Computed values

DFT (r2SCAN) gives B4O8Te (No. 15) an ω_max of 1342 cm⁻¹, a highest Γ-point LO phonon wavenumber of 1342 cm⁻¹, an average phonon frequency ⟨ω⟩ of 635 cm⁻¹, a Debye temperature θ_D from the average phonon frequency of 1219 K, a widest phononic band gap of 0 cm⁻¹ and a vibrational zero-point energy of 118.2 meV per atom.
hybrid DFT (HSE06) gives Na2PuScTe4 (No. 10) a calculated bandgap of 1.53 eV.
DFT (r2SCAN) predicts that La11Pd4Ag9 (Cmmm) has a La 5d orbital occupancy per atom of 2.2, a DOS-weighted average of E − E_F over occupied La 5d states of -1.86 eV, a La 4f orbital occupancy per atom of 0.2, a DOS-weighted average of E − E_F over occupied La 4f states of -1.87 eV, a Pd 4d orbital occupancy per atom of 9.2 and a DOS-weighted average of E − E_F over occupied Pd 4d states of -3.48 eV.
hybrid DFT (HSE06) gives a H_i-H_i pair in HfO4Zr (No. 7) (long-range-ordered alloy) a metastable (−/2−) charge transition level above the VBM of 2.76 eV and a metastable (−/2−) charge transition level below the CBM of 2.83 eV.
r²SCAN+U gives K2NiO6Pt3 (No. 166) an average volume per atom of 16.4 A^3/atom.
DFT (r2SCAN) gives Ag4GaSr2Zn3 (No. 115) a Ga 4p orbital occupancy per atom of 3.0 and a DOS-weighted average of E − E_F over occupied Ga 4p states of -2.28 eV.
hybrid DFT (HSE06) predicts that a (001) slab of Hf2O7Sr3 (No. 68) (outermost layer 2 O, subsurface Sr3Hf2O3, from the bulk band edges) has a surface electron affinity (EA) of 1.03 eV.
DFT (r2SCAN) predicts that NiRhSc6 (No. 139) has a Drude plasma energy ħΩ_p of 3.13 eV, a Fermi-surface rms average of v_F of 3.19 ×10⁵ m/s, an electrical resistivity times electron MFP of 17.6 ×10⁻¹⁶ Ω m², an ω_p,min of 2.41 eV, a Drude plasma energy (maximum over directions) of 3.44 eV and a best-axis ρλ of 15.3 ×10⁻¹⁶ Ω m².
r²SCAN+rVV10 gives Sc2Te3 (No. 15) an effective hole mass along a direction tilted 6° from the c axis of 0.16 m_e, an effective mass of holes in the b direction of 0.30 m_e and a hole effective mass at 6° from the a* axis of 0.38 m_e.
r²SCAN+rVV10 predicts that SiS2-type BeBr2 has a compression modulus of 12 GPa.
DFT (r2SCAN) predicts that BiGe2Y2 (No. 127) has an average volume per atom of 24.3 A^3/atom.
DFT (r2SCAN) predicts that BaRhSi2 (Cmcm) has an interband imaginary permittivity ε″ at 3 eV of 9.1 and an interband imaginary permittivity ε″ at 5 eV of 6.9.
MACE-MPA-0 (machine-learned potential) predicts that BaMnO8S2 (No. 148) has a Hill-averaged shear modulus G_H of 28.41 GPa, a modulus of elasticity (Hill average) of 71.47 GPa, a single-crystal elastic constant C11 of 95.17 GPa, a single-crystal elastic constant C12 of 31.57 GPa, a single-crystal elastic constant C13 of 33.06 GPa and a single-crystal elastic constant C33 of 64.07 GPa.
DFT (r2SCAN) predicts that Au2SiSr (No. 63) has a C_abs/V of a small sphere in water (400–700 nm) of 17 μm²/μm³ and a C_abs/V of a small sphere in water (700–1350 nm) of 6.9 μm²/μm³.
r²SCAN shifted to the HSE06 gap predicts that BrK4O12 (No. 204) has a long-wavelength refractive index of 1.94, an electronic dielectric constant of 3.76, an index of refraction n for 589 nm light of 0.54, an E_onset (direct absorption, α = 1/μm) of 1.55 eV, a calculated offset of the absorption onset above the band gap of 0.09 eV and an E_onset (direct absorption, α = 10/μm) of 1.72 eV.
DFT (r2SCAN) predicts that Cu7Sn (Pmmn) (no spin) has an average volume per atom of 13.1 A^3/atom.
DFT (r2SCAN) predicts that ZrPt6Zn5 (Cmmm) has a 450 nm reflectance of 53 %, a 550 nm reflectance of 54 %, a 633 nm reflectance of 55 % and a 650 nm reflectance of 54 %.
r²SCAN+U+rVV10 predicts that Pb3VCl8 (C222) has a minimum vanadium–chlorine bond distance d_min of 2.51 Å and a minimum lead–chlorine bond distance d_min of 2.83 Å.
r²SCAN+rVV10 predicts that Sn2Se3 (R-3m) has an E_exf of 19.9 meV/Å^2, an E_exfoliation of 55 meV per atom, an exfoliation energy relative to a lower-energy bulk stacking of 20.6 meV/Å^2, a monolayer DOS at E_F of 0.33 per eV per atom and a monolayer work function of 5.08 eV.
DFT (r2SCAN) gives La2MnN3 (No. 71) a slope of E_g versus pressure of -12.1 meV/GPa, a calculated change in band gap per unit volumetric strain of 1.77 eV, a calculated rate of change of the minimum vertical gap with the natural logarithm of volume of 1.93 eV, a d ln M/d ln V of 0.45 and an incompressibility K of 147 GPa.
hybrid DFT (HSE06) gives interstitial N in amorphous Hf2Si2O5N2 (mean over sites, Fermi level at the valence band's top, against N2 molecules) (remark: this method failed its lab check in oxides; a learned potential made the glass) a defect formation enthalpy in charge state +1 of 0.46 eV, a defect formation enthalpy in charge state 0 of 2.38 eV, a defect formation enthalpy in charge state -1 of 4.57 eV, a defect formation enthalpy in charge state -2 of 7.34 eV and a defect formation enthalpy in charge state -3 of 9.21 eV.
DFT (PBEsol) gives Ga2Al3As5 (Cm) (at 2 GPa) a wavenumber of the lowest-lying optical phonon at the Brillouin zone centre (negative if imaginary) of 67.33 cm⁻¹, a relative permittivity ε_r (electronic contribution, averaged over directions) of 10.71 and a long-wavelength refractive index n_∞ averaged over polarisation directions of 3.272.
DFT (r2SCAN) predicts that O6PdRb2Tl2 (No. 12) has an energy above the convex hull of 0.0 meV per atom, an E_coh of 3.44 eV atom⁻¹, a ρ of 7.00 g/cm^3 and a formation enthalpy with spin-orbit coupling of -0.992 eV atom⁻¹.
DFT (r2SCAN) gives Ga6Mn (No. 11) a mean Bader effective charge Q_B of Mn of 0.20 e and a mean Bader effective charge Q_B of Ga of -0.03 e.